In3ScNa2Te6 [R-3m, no. 166] (spin-orbit: if heavy) was studied in the Boltzmann equation for a metal (on r²SCAN's electron-phonon coupling, with PBEsol's spin-orbit correction), where its phonon-limited resistivity at 300 K in r2SCAN, with any correction for spin-orbit coupling equals 62.97 μΩ cm, its phonon-limited resistivity at 300 K along the best direction equals 42.36 μΩ cm, its ratio of the highest to the lowest resistivity by direction equals 54.87, its mean free path of electrons at 300 K in r2SCAN, with any correction for spin-orbit coupling equals 10.8 nm, its Drude lifetime of the electrons at 300 K in r2SCAN, with any correction for spin-orbit coupling equals 10.9 fs and its resistivity at 300 K of a square wire 8 nm wide in r2SCAN, with any correction for spin-orbit coupling equals 66.0 μΩ cm.